First-principles data

Crystal	Space group	Theory	Result
HfHgSe2	R3m, No. 160	r2SCAN+rVV10	unit cell volume (hexagonal axes) 325.3 Å³; number of formula units Z 3
LuTaOs4Sn2	P4/mmm	r2SCAN	unit cell volume 134.0 Å³; number of atoms in the cell 8